* ordered Sn0.25Ge0.75O2 (space group Immm, no. 71): r2SCAN shifted to the HSE06 gap refractive index at long wavelengths 1.93, electronic permittivity 3.73, refractive index at 589 nm 1.96, birefringence at long wavelengths 0.079, birefringence at 589 nm 0.077, Abbe number 42
* La4AgC (space group C2/c, no. 15): r2SCAN nearest neighbours (La–C) 2.51 Å, nearest neighbours (La–Ag) 3.12 Å
* Li2Ca (space group Fd-3m): r2SCAN energy of the cheapest swap of two unlike atoms 0.55 eV
* Mn3CrO8 (space group P6_3mc, no. 186): r2SCAN+U shifted to the HSE06 gap calculated onset above band gap 0.09 eV, onset of direct absorption at 10 per μm 2.13 eV, direct absorption at 589 nm 6.2 per μm, efficiency of an ideal solar cell 0.5 μm thick by direct absorption 19.3 %
* La6BiSbSe6 (space group Cm, no. 8): PBEsol hole mass (harmonic mean over directions) 0.389 m_e
* WVC2 (space group P-6): MS-PBEl formation energy 0.12 eV per atom
* ordered Ta0.5Nb0.5W2Mo (space group P-4m2, no. 115): r2SCAN elastic constant (C11) 434 GPa, elastic constant (C12) 224 GPa, elastic constant (C13) 171 GPa, elastic constant (C33) 487 GPa, elastic constant (C44) 105 GPa, elastic constant (C66) 154 GPa
* Ce(AsO4)F (space group Pnma, no. 62), conduction-band electrons: r2SCAN+SOC (remark: The undoped crystal's own electrons and holes change the coefficient by 10 μV/K or more up to 10¹⁸ per cm³ at 900 K, and the second set's often at heavier doping and lower temperature too. Those values hang on the gap, and on giving electrons and holes the same relaxation time. r2SCAN usually makes a gap too narrow; The electrons are so heavy that they may hop rather than move in bands, which the calculation assumes) Seebeck coefficient at 300 K (doping 1e+18 per cm³) -886 μV/K, Seebeck coefficient at 300 K (doping 1e+19 per cm³) -688 μV/K, Seebeck coefficient at 300 K (doping 1e+20 per cm³) -489 μV/K, Seebeck coefficient at 300 K (doping 1e+21 per cm³) -291 μV/K
* ordered YPd2In0.5Al0.5 (space group P-3m1, no. 164): r2SCAN colour CIELAB (L*) 74, colour CIELAB (a*) 15, colour CIELAB (b*) 13, colour CIELAB (C*) 21
* ordered Mg0.2Zn0.8Se0.2Te0.8 (space group Imm2, no. 44): vdW-DF3-opt2 electron effective mass 0.10 electron masses
* 6H-perovskite Ba3MgSb2O9, (10-10) surface, outermost layer half a layer of Ba2Mg2, subsurface O, from the bulk band edges: HSE06 surface ionization energy 5.37 eV
* hafnium (10-10)/rubidium tetrachlorozincate (011): r2SCAN+rVV10 with HSE06 band edges (remark: this method failed a lab check: a barrier's change between two metals on one substrate) electron barrier 1.44 eV, hole barrier 4.52 eV
* C20H16Br2CuN8S2 (space group P-1, no. 2): r2SCAN+rVV10 formation energy 0.04 eV per atom
* RbTl2VCl5 (space group Immm, no. 71): r2SCAN+U+rVV10 mean field temperature 90 K, Curie Weiss temperature -91 K, magnon bandwidth 16 meV, fastest magnon speed 11 km/s
* C19H12BrN3O2 (space group P-1): r2SCAN+rVV10 electrons per atom (filled shells, N 2p) 2.9, band centre from the valence band top (filled shells, N 2p) -5.77 eV, electrons per atom (filled shells, Br 4p) 5.0, band centre from the valence band top (filled shells, Br 4p) -2.76 eV
* Sc2HfRh9 (space group P4/mmm, no. 123): r2SCAN elastic constant (C11) 302 GPa, elastic constant (C12) 172 GPa, elastic constant (C13) 172 GPa, elastic constant (C33) 300 GPa, elastic constant (C44) 138 GPa, elastic constant (C66) 138 GPa
* Nb2Sn (space group I4/mmm, no. 139): r2SCAN resistivity at 300 K (a) 25 μΩ cm, resistivity at 300 K (c) 20 μΩ cm
* SrHfP2 (space group R-3m, no. 166): derived from the RPA on formation and cohesion (on r2SCAN's orbitals) heat of formation per weight by the RPA 1.556 kJ/g
* Li2SrBe4O6 (space group P4/ncc, no. 130): r2SCAN electron density of states mass 2.7 m_e, effective density of conduction states at 300 K 1.1e+20 per cm³, distance to the next conduction band 0.00 eV, hole mass 3.7 m_e, hole density of states mass 11 m_e, effective density of valence states at 300 K 9e+20 per cm³
* BaCoAm2S5 (space group I4/mcm, no. 140): r2SCAN resistivity times mean free path along worst axis 126 ×10⁻¹⁶ Ω m², spin polarisation of current 100 %
* Sr3CoNbN4 (space group P212121): r2SCAN calculated band gap 0.69 eV
* LiBaAs (space group P-6m2, no. 187), interstitial Ba: r2SCAN+rVV10 with HSE06 band edges (remark: further charges may be stable) transition level above valence band (+2/+1) 0.88 eV, transition level below conduction band (+2/+1) 0.34 eV
* Ba2LaRh (space group P4/nmm): r2SCAN electrons per atom (filled shells, Ba 5p) 6.0, band centre from the Fermi level (filled shells, Ba 5p) -14.60 eV, electrons per atom (filled shells, La 5d) 2.1, band centre from the Fermi level (filled shells, La 5d) -2.00 eV, electrons per atom (filled shells, La 4f) 0.2, band centre from the Fermi level (filled shells, La 4f) -1.85 eV
* Sr2Rh3Ge5 (space group Ibam, no. 72): r2SCAN resistivity times mean free path along worst axis 33.2 ×10⁻¹⁶ Ω m²